DFT results

## TiGa3Si2 (Cmmm)
r2SCAN results
unit cell volume: 2638 Å³
number of atoms in the cell: 156

## LaPtGe₂Al (I4mm)
PBEsol results
unit cell volume: 197.5 Å³
number of atoms in the cell: 10

## Hf₆ZnBi₂ (P6̄2m)
SOGGA11 results
unit cell volume (9 atoms): 205.8 Å³

## BaSi (Cmcm)
PET-OMat-S (machine-learned potential) results
unit cell volume (Z = 4): 255.8 Å³

## Ag2ClI (P4mm)
PBE+D3(BJ) results
unit cell volume (4 atoms): 100.8 Å³
volume per atom: 25.20 Å³

## Hf₃Sn (P6₃/mmc)
PBEsol results
unit cell volume: 167.4 Å³
number of formula units Z: 2
volume per atom: 20.93 Å³

## Mg₂HgZnSe₄ (I4̄2m)
r2SCAN results
unit cell volume (16 atoms): 417.1 Å³

## YSc5Pt6 (Cmmm)
r2SCAN results
unit cell volume: 439.4 Å³
number of atoms in the cell: 24
volume per atom: 18.31 Å³

## HfO2 (P42/nmc)
r2SCAN results
unit cell volume (Z = 2): 66.56 Å³

## Pd5Se (P-1)
LDA results
unit cell volume: 87.98 Å³
number of formula units Z: 1

## ordered NiSn₀.₂₅Si₀.₇₅ (R3)
MACE-MPA-0 (machine-learned potential) results
unit cell volume (hexagonal axes, 24 atoms): 303.5 Å³
volume per atom: 12.64 Å³

## stannite Cu₂ZnSnS₄
r2SCAN+D3(BJ)-ATM results
unit cell volume (16 atoms): 313.1 Å³

## RbLi2BN2 (I4/mmm)
r2SCAN results
unit cell volume: 149.6 Å³
number of atoms in the cell: 12

## AlGeO₃ (P3̄1m)
LDA results
unit cell volume (Z = 2): 112.6 Å³

## Ni₃InBi (P6̄m2)
PBEsol results
unit cell volume (5 atoms): 79.99 Å³

## H₅NF₂ (Imm2)
rVV10 results
unit cell volume: 137.3 Å³
number of formula units Z: 2

## Rb2ReI2Cl4 (I4/m)
r2SCAN+rVV10 results
unit cell volume (18 atoms): 572.8 Å³

## In₂GaAlO₆ (R3)
LDA results
unit cell volume (hexagonal axes): 318.3 Å³
number of formula units Z: 3

## Mo₄SnGeC₂ (P6̄m2)
PET-MAD-S 1.6 (machine-learned potential) results
unit cell volume (8 atoms): 111.8 Å³
volume per atom: 13.98 Å³

## hcp Nb (P6₃/mmc)
EAM (force field) results
remark: doubtful: it relaxed to a cell whose proportions differ from the given one's by over 8%
unit cell volume: 35.93 Å³
number of atoms in the cell: 2

## FeCo3Si8 (Pm-3m)
r2SCAN results
unit cell volume: 150.8 Å³
number of atoms in the cell: 12
volume per atom: 12.57 Å³

## Co₄₇BeSi₂₃B (Pm)
r2SCAN results
unit cell volume (72 atoms): 745.9 Å³

## BiSc₆Te₃ (P2₁/m)
r2SCAN results
unit cell volume: 512.0 Å³
number of formula units Z: 2

## RbK3Os2O6 (P-3)
r2SCAN results
unit cell volume: 267.1 Å³
number of atoms in the cell: 12
volume per atom: 22.26 Å³

## Ti₂ScN (R3m)
PBEsol results
unit cell volume (hexagonal axes): 176.5 Å³
number of atoms in the cell: 12
volume per atom: 14.71 Å³

## MgZnSn₂O₆ (Cm)
PBE results
unit cell volume: 255.4 Å³
number of formula units Z: 2

## Sn3GeO4 (Cm)
rev-vdW-DF2 results
unit cell volume: 274.7 Å³
number of atoms in the cell: 16
volume per atom: 17.17 Å³

## La₂TaNbN₄O₂ (Pm)
MACE-MPA-0 (machine-learned potential) results
unit cell volume (10 atoms): 136.5 Å³

## Mg₂SbN (P6₃/mmc)
r2SCAN+rVV10 results
unit cell volume: 132.2 Å³
number of atoms in the cell: 8

## In₃Sn (Cmmm)
LDA results
unit cell volume (Z = 2): 200.7 Å³

## ordered Hf₀.₅Zr₀.₅O₂ (P4/nbm)
PBE results
unit cell volume (12 atoms): 134.6 Å³
volume per atom: 11.21 Å³

## Ca₂Pt₃Ga (R3̄m)
r2SCAN results
unit cell volume (hexagonal axes): 332.6 Å³
number of atoms in the cell: 18